formula; space group; theory; result
BaAg2SiTe2Se2; C2; r²SCAN+rVV10; "electron density of states mass 0.43 m_e; effective density of conduction states at 300 K 7.1e+18 per cm³; distance to the next conduction band 1.51 eV; hole mass 0.32 m_e; hole density of states mass 0.33 m_e; effective density of valence states at 300 K 4.8e+18 per cm³"
Ti3SBr7; P3m1; r²SCAN+U+rVV10; "electron density of states mass 2.3 m_e; effective density of conduction states at 300 K 8.7e+19 per cm³; distance to the next conduction band of its spin 0.26 eV; distance to the conduction bottom of the other spin 0.72 eV; hole mass 5.7 m_e; hole density of states mass 5.3 m_e"
Cs2ZnSiO4; Cmc21; r2SCAN; "electron density of states mass 0.40 m_e; effective density of conduction states at 300 K 6.4e+18 per cm³; distance to the next conduction band 1.79 eV; hole mass 9.4 m_e; hole density of states mass 7.0 m_e; effective density of valence states at 300 K 4.6e+20 per cm³"
K2Zn2Si8O19; C2; r2SCAN; "electron density of states mass 0.54 m_e; effective density of conduction states at 300 K 1e+19 per cm³; distance to the next conduction band 1.36 eV; hole mass 11 m_e; hole density of states mass 15 m_e; effective density of valence states at 300 K 1.4e+21 per cm³"
antimony sulfate; R-3c; r2SCAN; "electron density of states mass 5.6 m_e; effective density of conduction states at 300 K 3.3e+20 per cm³; distance to the next conduction band 0.00 eV; hole mass 1.2 m_e; hole density of states mass 1.2 m_e; effective density of valence states at 300 K 3.3e+19 per cm³"
Tl5I2Cl3; C2/m; r²SCAN+rVV10; "electron density of states mass 0.48 m_e; effective density of conduction states at 300 K 8.3e+18 per cm³; distance to the next conduction band 1.02 eV; hole mass 0.69 m_e; hole density of states mass 0.99 m_e; effective density of valence states at 300 K 2.5e+19 per cm³"
Sr2CrWO6; I4/mmm; r²SCAN+U; "electron density of states mass 6.8 m_e; effective density of conduction states at 300 K 4.4e+20 per cm³; distance to the next conduction band of its spin 0.00 eV; hole mass 1.4 m_e; hole density of states mass 2.8 m_e; effective density of valence states at 300 K 1.2e+20 per cm³"
C6H12Li2O12S2; P-1; r²SCAN+rVV10; "electron density of states mass 9.2 m_e; effective density of conduction states at 300 K 7e+20 per cm³; distance to the next conduction band 1.06 eV; hole mass 11 m_e; hole density of states mass 14 m_e; effective density of valence states at 300 K 1.3e+21 per cm³"
C16H28Cl2N4NiO8; P-1; r²SCAN+rVV10; "electron density of states mass 17 m_e; effective density of conduction states at 300 K 1.7e+21 per cm³; distance to the next conduction band 0.42 eV; hole density of states mass 23 m_e; effective density of valence states at 300 K 2.8e+21 per cm³; distance to the next valence band 0.35 eV"
CsKSn2Sb2; P3m1; r²SCAN+rVV10; "electron density of states mass 0.13 m_e; effective density of conduction states at 300 K 1.2e+18 per cm³; distance to the next conduction band 0.41 eV; hole mass 0.31 m_e; hole density of states mass 0.78 m_e; effective density of valence states at 300 K 1.7e+19 per cm³"
Rb5Br4F; I4; r²SCAN+rVV10; "electron density of states mass 0.40 m_e; effective density of conduction states at 300 K 6.3e+18 per cm³; distance to the next conduction band 1.71 eV; hole mass 3.7 m_e; hole density of states mass 7.0 m_e; effective density of valence states at 300 K 4.7e+20 per cm³"
MgZrN2; R-3m; r2SCAN; "electron density of states mass 1.0 m_e; effective density of conduction states at 300 K 2.5e+19 per cm³; distance to the next conduction band 4.20 eV; hole mass 0.97 m_e; hole density of states mass 2.9 m_e; effective density of valence states at 300 K 1.3e+20 per cm³"
NaTlP2O7; P-1; r2SCAN; "electron density of states mass 0.63 m_e; effective density of conduction states at 300 K 1.3e+19 per cm³; distance to the next conduction band 1.25 eV; hole mass 6.8 m_e; hole density of states mass 5.9 m_e; effective density of valence states at 300 K 3.6e+20 per cm³"
C17H10ClN3O2; P-1; r²SCAN+rVV10; "electron density of states mass 4.7 m_e; effective density of conduction states at 300 K 2.6e+20 per cm³; distance to the next conduction band 0.01 eV; hole mass 12 m_e; hole density of states mass 8.9 m_e; effective density of valence states at 300 K 6.7e+20 per cm³"
SrCa(OH)2Cl2; P3m1; r2SCAN; "electron density of states mass 0.42 m_e; effective density of conduction states at 300 K 6.9e+18 per cm³; distance to the next conduction band 0.82 eV; hole mass 6.3 m_e; hole density of states mass 9.9 m_e; effective density of valence states at 300 K 7.9e+20 per cm³"
C32H28Cl4CuN6O2; P-1; r²SCAN+rVV10; "electron density of states mass 5.3 m_e; effective density of conduction states at 300 K 3.1e+20 per cm³; distance to the next conduction band of its spin 1.91 eV; distance to the conduction bottom of the other spin 1.95 eV; hole mass 14 m_e; hole density of states mass 5.3 m_e"
Rb3Li2UBr9; P-3m1; r²SCAN+U; "electron density of states mass 5.8 m_e; effective density of conduction states at 300 K 3.5e+20 per cm³; distance to the next conduction band of its spin 0.00 eV; distance to the conduction bottom of the other spin 1.03 eV; hole mass 3.6 m_e; hole density of states mass 1.7 m_e"
Sc2O3; R-3; r2SCAN; "electron density of states mass 5.0 m_e; effective density of conduction states at 300 K 2.8e+20 per cm³; distance to the next conduction band 0.47 eV; hole mass 3.1 m_e; hole density of states mass 12 m_e; effective density of valence states at 300 K 1.1e+21 per cm³"
cubic strontium nickel tungstate; -; r²SCAN+U; "electron density of states mass 6.1 m_e; effective density of conduction states at 300 K 3.8e+20 per cm³; distance to the next conduction band of its spin 0.08 eV; hole mass 2.3 m_e; hole density of states mass 7.1 m_e; effective density of valence states at 300 K 4.7e+20 per cm³"
silica; C2/m; r2SCAN; "electron density of states mass 0.61 m_e; effective density of conduction states at 300 K 1.2e+19 per cm³; distance to the next conduction band 0.44 eV; hole mass 7.3 m_e; hole density of states mass 6.9 m_e; effective density of valence states at 300 K 4.5e+20 per cm³"
SrMn3(AsO4)3; Imma; r²SCAN+U; "electron density of states mass 1.7 m_e; effective density of conduction states at 300 K 5.5e+19 per cm³; distance to the next conduction band of its spin 0.82 eV; hole mass 5.9 m_e; hole density of states mass 9.8 m_e; effective density of valence states at 300 K 7.7e+20 per cm³"
Eu2(C4O4)2(C2O4)·4H2O; P21/c; r²SCAN+rVV10; "electron density of states mass 9.6 m_e; effective density of conduction states at 300 K 7.5e+20 per cm³; distance to the next conduction band of its spin 0.00 eV; distance to the conduction bottom of the other spin 3.16 eV; hole mass 14 m_e; hole density of states mass 9.4 m_e"
C12H12Br4O2; C2/c; r²SCAN+rVV10; "electron density of states mass 11 m_e; effective density of conduction states at 300 K 8.6e+20 per cm³; distance to the next conduction band 0.00 eV; hole mass 8.7 m_e; hole density of states mass 7.3 m_e; effective density of valence states at 300 K 4.9e+20 per cm³"
C22H34CoN2O20Zn; P-1; r²SCAN+U+rVV10; "electron density of states mass 6.1 m_e; effective density of conduction states at 300 K 3.8e+20 per cm³; distance to the next conduction band of its spin 0.01 eV; distance to the conduction bottom of the other spin 0.00 eV; hole density of states mass 9.8 m_e; effective density of valence states at 300 K 7.8e+20 per cm³"